SrAl2C2 (P-3m1) was studied in r2SCAN, where its formation energy from the elements equals -0.23 eV atom⁻¹.